* monoclinic Sr₃B₆O₁₁F₂ (P2₁), missing oxygen atom, 2a position with (x, y, z) = (0.31, 0.02, 0.69): r2SCAN with HSE06 band edges (remark: further charges may be stable) E_ZPL (hole capture, initial charge +1) 3.93 eV, Franck–Condon relaxation energy on hole trapping by the +1 charge state 2.49 eV, average phonon energy ⟨ħω⟩ for hole trapping at a defect of charge +1 94 meV, lower bound on the Huang–Rhys factor S for hole capture in charge state +1 26.5, classical nonradiative hole-trapping barrier (defect charge +1 before capture) 0.21 eV, peak photon energy emitted if hole capture by the +1 charge state is radiative 1.44 eV
* triclinic ordered Sb₂Se₂.₂₅S₀.₇₅ (P1̄), missing sulfur atom, Wyckoff position 2i (0.18, 0.94, 0.12): r2SCAN+rVV10 with HSE06 band edges (remark: further charges may be stable) E_ZPL (hole capture, initial charge 0) 0.79 eV, Franck–Condon relaxation energy on hole trapping by the 0 charge state 0.61 eV, average phonon energy ⟨ħω⟩ for hole trapping at a defect of charge 0 8 meV, lower bound on the Huang–Rhys factor S for hole capture in charge state 0 78.4, classical nonradiative hole-trapping barrier (defect charge 0 before capture) 0.01 eV
* SnSiSe3 (P21/c), Sb on Sn's site: r2SCAN+rVV10 with HSE06 band edges (remark: further charges may be stable) E_ZPL (hole capture, initial charge -1) 1.37 eV, Franck–Condon relaxation energy on hole trapping by the -1 charge state 0.84 eV, average phonon energy ⟨ħω⟩ for hole trapping at a defect of charge -1 9 meV, lower bound on the Huang–Rhys factor S for hole capture in charge state -1 90.5, classical nonradiative hole-trapping barrier (defect charge -1 before capture) 0.08 eV, peak photon energy emitted if hole capture by the -1 charge state is radiative 0.53 eV
* Sb8Se3S9 (P-1), interstitial S: r2SCAN+rVV10 with HSE06 band edges (remark: further charges may be stable) zero-phonon line for electron capture in charge state +4 1.22 eV, E_rel (e⁻ capture at q = +4) 0.32 eV, mean phonon energy of the q → q − 1 electron-capture transition with q = +4 27 meV, lower-bound estimate of the Huang–Rhys parameter S for electron trapping in charge state +4 11.7, classical electron capture barrier for charge state +4 0.64 eV, PL band maximum ħω_max for radiative capture of a CBM electron in charge state +4 0.90 eV
* bixbyite dysprosia, chromium at an interstitial site: HSE (remark: further charges may be stable) E_ZPL (hole capture, initial charge +2) 3.01 eV, Franck–Condon relaxation energy on hole trapping by the +2 charge state 1.81 eV, average phonon energy ⟨ħω⟩ for hole trapping at a defect of charge +2 48 meV, lower bound on the Huang–Rhys factor S for hole capture in charge state +2 37.5, classical nonradiative hole-trapping barrier (defect charge +2 before capture) 0.20 eV, peak photon energy emitted if hole capture by the +2 charge state is radiative 1.20 eV
* orthorhombic Cd₄OS₃ (Pmn2₁), nitrogen-for-sulfur substitution, on the 4b lattice site at 0.25, 0.33, 0.11: r2SCAN with HSE06 band edges E_ZPL (hole capture, initial charge -1) 0.94 eV, Franck–Condon relaxation energy on hole trapping by the -1 charge state 0.34 eV, average phonon energy ⟨ħω⟩ for hole trapping at a defect of charge -1 23 meV, lower bound on the Huang–Rhys factor S for hole capture in charge state -1 14.7, classical nonradiative hole-trapping barrier (defect charge -1 before capture) 0.27 eV, peak photon energy emitted if hole capture by the -1 charge state is radiative 0.61 eV
* monoclinic Sr₂InTaO₆ (C2/m), magnesium-for-indium substitution: r2SCAN with HSE06 band edges (remark: further charges may be stable) zero-phonon line for electron capture in charge state 0 4.76 eV, E_rel (e⁻ capture at q = 0) 1.27 eV, mean phonon energy of the q → q − 1 electron-capture transition with q = 0 49 meV, lower-bound estimate of the Huang–Rhys parameter S for electron trapping in charge state 0 26.0, classical electron capture barrier for charge state 0 2.39 eV, PL band maximum ħω_max for radiative capture of a CBM electron in charge state 0 3.49 eV
* orthorhombic CdGaON (Pca2₁), cobalt-for-gallium substitution: r2SCAN with HSE06 band edges E_ZPL (hole capture, initial charge 0) 1.05 eV, Franck–Condon relaxation energy on hole trapping by the 0 charge state 0.31 eV, average phonon energy ⟨ħω⟩ for hole trapping at a defect of charge 0 68 meV, lower bound on the Huang–Rhys factor S for hole capture in charge state 0 4.6, classical nonradiative hole-trapping barrier (defect charge 0 before capture) 0.43 eV, peak photon energy emitted if hole capture by the 0 charge state is radiative 0.73 eV
* Lu2Ge2O7 (P-1), O vacancy, site 2i at 0.04 0.9 0.64: r2SCAN with HSE06 band edges (remark: further charges may be stable) E_ZPL (hole capture, initial charge 0) 2.98 eV, Franck–Condon relaxation energy on hole trapping by the 0 charge state 1.58 eV, average phonon energy ⟨ħω⟩ for hole trapping at a defect of charge 0 47 meV, lower bound on the Huang–Rhys factor S for hole capture in charge state 0 33.9, classical nonradiative hole-trapping barrier (defect charge 0 before capture) 0.31 eV, peak photon energy emitted if hole capture by the 0 charge state is radiative 1.40 eV
* stibnite antimony sulfide, oxygen-for-sulfur substitution, 4c (0.2, 0.25, 0.31): r2SCAN+rVV10 with HSE06 band edges E_ZPL (hole capture, initial charge -2) 1.17 eV, average phonon energy ⟨ħω⟩ for hole trapping at a defect of charge -2 16 meV
* cubic diamond (carbon), hydrogen at an interstitial site: r2SCAN with HSE06 band edges zero-phonon line for electron capture in charge state +1 3.76 eV, E_rel (e⁻ capture at q = +1) 2.10 eV, mean phonon energy of the q → q − 1 electron-capture transition with q = +1 104 meV, lower-bound estimate of the Huang–Rhys parameter S for electron trapping in charge state +1 20.2, classical electron capture barrier for charge state +1 0.33 eV, PL band maximum ħω_max for radiative capture of a CBM electron in charge state +1 1.66 eV
* SrY2Si3O10 (P-1), Zr on Y's site, site 2i at 0.34 0.24 0.69: r2SCAN with HSE06 band edges E_ZPL (hole capture, initial charge 0) 5.49 eV, Franck–Condon relaxation energy on hole trapping by the 0 charge state 1.19 eV, average phonon energy ⟨ħω⟩ for hole trapping at a defect of charge 0 78 meV, lower bound on the Huang–Rhys factor S for hole capture in charge state 0 15.2, classical nonradiative hole-trapping barrier (defect charge 0 before capture) 3.89 eV, peak photon energy emitted if hole capture by the 0 charge state is radiative 4.30 eV
* triclinic BaP₈ (P1̄), oxygen-for-phosphorus substitution, Wyckoff position 2i (0.1, 0.38, 0.67): r2SCAN with HSE06 band edges E_ZPL (hole capture, initial charge 0) 0.87 eV, Franck–Condon relaxation energy on hole trapping by the 0 charge state 0.75 eV, average phonon energy ⟨ħω⟩ for hole trapping at a defect of charge 0 8 meV, lower bound on the Huang–Rhys factor S for hole capture in charge state 0 89.5, classical nonradiative hole-trapping barrier (defect charge 0 before capture) 0.00 eV
* tetragonal Sr₆Al₇O₁₆F (I4̄2d), fluorine self-interstitial: r2SCAN with HSE06 band edges (remark: further charges may be stable) zero-phonon line for electron capture in charge state 0 3.53 eV, E_rel (e⁻ capture at q = 0) 2.26 eV, mean phonon energy of the q → q − 1 electron-capture transition with q = 0 47 meV, lower-bound estimate of the Huang–Rhys parameter S for electron trapping in charge state 0 47.9, classical electron capture barrier for charge state 0 0.18 eV, PL band maximum ħω_max for radiative capture of a CBM electron in charge state 0 1.27 eV
* triclinic ordered Hf₀.₅Ti₀.₅O₂ (P1̄), nitrogen-for-oxygen substitution, Wyckoff position 2i (0.22, 0.08, 0.88): r2SCAN with HSE06 band edges (remark: further charges may be stable) zero-phonon line for electron capture in charge state 0 2.75 eV
* trigonal Sc₂CF₂ (P3̄m1), scandium self-interstitial: r2SCAN+rVV10 with HSE06 band edges (remark: further charges may be stable) E_ZPL (hole capture, initial charge +2) 1.13 eV, Franck–Condon relaxation energy on hole trapping by the +2 charge state 0.44 eV, average phonon energy ⟨ħω⟩ for hole trapping at a defect of charge +2 52 meV, lower bound on the Huang–Rhys factor S for hole capture in charge state +2 8.4, classical nonradiative hole-trapping barrier (defect charge +2 before capture) 0.27 eV, peak photon energy emitted if hole capture by the +2 charge state is radiative 0.69 eV
* monoclinic Ca₂P₂S₆ (P2₁/c), bromine-for-sulfur substitution, at (0.38, 0.01, 0.76) on a 4e lattice site: r2SCAN with HSE06 band edges E_ZPL (hole capture, initial charge 0) 2.22 eV, Franck–Condon relaxation energy on hole trapping by the 0 charge state 0.95 eV, average phonon energy ⟨ħω⟩ for hole trapping at a defect of charge 0 23 meV, lower bound on the Huang–Rhys factor S for hole capture in charge state 0 41.4, classical nonradiative hole-trapping barrier (defect charge 0 before capture) 0.42 eV, peak photon energy emitted if hole capture by the 0 charge state is radiative 1.27 eV
* 15R-silicon carbide (R3m), boron-for-carbon substitution, 3a position with (x, y, z) = (0, 0, 0.05): r2SCAN with HSE06 band edges (remark: further charges may be stable) zero-phonon line for electron capture in charge state 0 1.93 eV, E_rel (e⁻ capture at q = 0) 0.26 eV, mean phonon energy of the q → q − 1 electron-capture transition with q = 0 91 meV, lower-bound estimate of the Huang–Rhys parameter S for electron trapping in charge state 0 2.8, classical electron capture barrier for charge state 0 2.73 eV, PL band maximum ħω_max for radiative capture of a CBM electron in charge state 0 1.67 eV
* BiInO3 (Pna21), Sn on Bi's site: r2SCAN with HSE06 band edges E_ZPL (hole capture, initial charge -1) 2.15 eV, Franck–Condon relaxation energy on hole trapping by the -1 charge state 1.00 eV, average phonon energy ⟨ħω⟩ for hole trapping at a defect of charge -1 45 meV, lower bound on the Huang–Rhys factor S for hole capture in charge state -1 22.2, classical nonradiative hole-trapping barrier (defect charge -1 before capture) 0.33 eV, peak photon energy emitted if hole capture by the -1 charge state is radiative 1.15 eV
* tetragonal ordered AlSb₀.₅As₀.₅ (I4̄2d), oxygen-for-arsenic substitution: r2SCAN+rVV10 with HSE06 band edges (remark: further charges may be stable) E_ZPL (hole capture, initial charge 0) 0.96 eV, Franck–Condon relaxation energy on hole trapping by the 0 charge state 0.47 eV, average phonon energy ⟨ħω⟩ for hole trapping at a defect of charge 0 25 meV, lower bound on the Huang–Rhys factor S for hole capture in charge state 0 19.0, classical nonradiative hole-trapping barrier (defect charge 0 before capture) 0.13 eV, peak photon energy emitted if hole capture by the 0 charge state is radiative 0.49 eV
* TiO2-II (Pbcn), Cr on Ti's site: r2SCAN with HSE06 band edges zero-phonon line for electron capture in charge state 0 2.29 eV, E_rel (e⁻ capture at q = 0) 0.81 eV, mean phonon energy of the q → q − 1 electron-capture transition with q = 0 78 meV, lower-bound estimate of the Huang–Rhys parameter S for electron trapping in charge state 0 10.4, classical electron capture barrier for charge state 0 0.68 eV, PL band maximum ħω_max for radiative capture of a CBM electron in charge state 0 1.48 eV
* HoTaO4 (C2/c), Zr on Ho's site: r2SCAN with HSE06 band edges E_ZPL (hole capture, initial charge 0) 4.72 eV, Franck–Condon relaxation energy on hole trapping by the 0 charge state 0.92 eV, average phonon energy ⟨ħω⟩ for hole trapping at a defect of charge 0 77 meV, lower bound on the Huang–Rhys factor S for hole capture in charge state 0 11.9, classical nonradiative hole-trapping barrier (defect charge 0 before capture) 3.94 eV, peak photon energy emitted if hole capture by the 0 charge state is radiative 3.80 eV
* BPS4 (I222), As on S's site: r2SCAN+rVV10 with HSE06 band edges E_ZPL (hole capture, initial charge -1) 2.14 eV, Franck–Condon relaxation energy on hole trapping by the -1 charge state 0.31 eV, average phonon energy ⟨ħω⟩ for hole trapping at a defect of charge -1 56 meV, classical nonradiative hole-trapping barrier (defect charge -1 before capture) 2.70 eV, peak photon energy emitted if hole capture by the -1 charge state is radiative 1.83 eV, spectral width of the emission at T = 300 K (h⁺ capture, initial q = -1) 0.35 eV
* monoclinic YAl₃N₄ (Cm), samarium-for-yttrium substitution: r2SCAN with HSE06 band edges zero-phonon line for electron capture in charge state +1 3.34 eV, E_rel (e⁻ capture at q = +1) 0.74 eV, mean phonon energy of the q → q − 1 electron-capture transition with q = +1 66 meV, lower-bound estimate of the Huang–Rhys parameter S for electron trapping in charge state +1 11.1, classical electron capture barrier for charge state +1 2.31 eV, PL band maximum ħω_max for radiative capture of a CBM electron in charge state +1 2.61 eV
* orthorhombic Y₃O₄Br (Cmcm), nitrogen-for-oxygen substitution, site (0, 0.27, 0.09), multiplicity 8, Wyckoff letter f: r2SCAN with HSE06 band edges zero-phonon line for electron capture in charge state 0 3.46 eV, E_rel (e⁻ capture at q = 0) 0.99 eV, mean phonon energy of the q → q − 1 electron-capture transition with q = 0 44 meV, lower-bound estimate of the Huang–Rhys parameter S for electron trapping in charge state 0 22.2, PL band maximum ħω_max for radiative capture of a CBM electron in charge state 0 2.47 eV
* rhombohedral ordered Ga₀.₅Al₁.₅O₃ (R3̄), fluorine-for-oxygen substitution, site (0.0, 0.31, 0.13), multiplicity 18, Wyckoff letter f: r2SCAN with HSE06 band edges (remark: further charges may be stable) E_ZPL (hole capture, initial charge 0) 5.85 eV, Franck–Condon relaxation energy on hole trapping by the 0 charge state 1.73 eV, average phonon energy ⟨ħω⟩ for hole trapping at a defect of charge 0 75 meV, lower bound on the Huang–Rhys factor S for hole capture in charge state 0 23.1, classical nonradiative hole-trapping barrier (defect charge 0 before capture) 2.45 eV, peak photon energy emitted if hole capture by the 0 charge state is radiative 4.12 eV
* cubic ordered Mg₀.₂₅Cd₀.₇₅S (P4̄3m), missing sulfur atom: r2SCAN+rVV10 with HSE06 band edges E_ZPL (hole capture, initial charge +1) 1.75 eV, average phonon energy ⟨ħω⟩ for hole trapping at a defect of charge +1 13 meV, classical nonradiative hole-trapping barrier (defect charge +1 before capture) 0.07 eV
* monoclinic Mg₅ZnO₆ (C2/m), missing zinc atom: r2SCAN with HSE06 band edges (remark: further charges may be stable) zero-phonon line for electron capture in charge state -1 4.02 eV, E_rel (e⁻ capture at q = -1) 1.22 eV, mean phonon energy of the q → q − 1 electron-capture transition with q = -1 66 meV, lower-bound estimate of the Huang–Rhys parameter S for electron trapping in charge state -1 18.3, classical electron capture barrier for charge state -1 1.62 eV, PL band maximum ħω_max for radiative capture of a CBM electron in charge state -1 2.80 eV
* triclinic Bi₂S₆O₂₁ (P1̄), lead-for-bismuth substitution, Wyckoff position 2i (0.08, 0.09, 0.26): DD-RSH-CAM (remark: further charges may be stable) zero-phonon line for electron capture in charge state 0 6.19 eV, E_rel (e⁻ capture at q = 0) 1.94 eV, mean phonon energy of the q → q − 1 electron-capture transition with q = 0 104 meV, classical electron capture barrier for charge state 0 2.33 eV, PL band maximum ħω_max for radiative capture of a CBM electron in charge state 0 4.25 eV, photoluminescence linewidth at 300 K for recombination of a conduction-band electron with the defect in charge state 0 1.08 eV
* tetragonal YZnAsO (P4/nmm), missing arsenic atom: r2SCAN with HSE06 band edges (remark: further charges may be stable) E_ZPL (hole capture, initial charge -1) 1.07 eV, Franck–Condon relaxation energy on hole trapping by the -1 charge state 0.75 eV
* Tl2GeSe3 (P-1), Mn on Ge's site: r2SCAN+rVV10 with HSE06 band edges zero-phonon line for electron capture in charge state -1 0.89 eV, E_rel (e⁻ capture at q = -1) 0.47 eV, mean phonon energy of the q → q − 1 electron-capture transition with q = -1 17 meV, lower-bound estimate of the Huang–Rhys parameter S for electron trapping in charge state -1 28.5, classical electron capture barrier for charge state -1 0.09 eV, PL band maximum ħω_max for radiative capture of a CBM electron in charge state -1 0.41 eV
* Mg2Te2O7 (Cm), Cl on O's site, site 4b at 0.39 0.19 0.68: r2SCAN with HSE06 band edges zero-phonon line for electron capture in charge state 0 2.29 eV, E_rel (e⁻ capture at q = 0) 1.45 eV, mean phonon energy of the q → q − 1 electron-capture transition with q = 0 51 meV, classical electron capture barrier for charge state 0 0.12 eV, PL band maximum ħω_max for radiative capture of a CBM electron in charge state 0 0.84 eV, photoluminescence linewidth at 300 K for recombination of a conduction-band electron with the defect in charge state 0 0.74 eV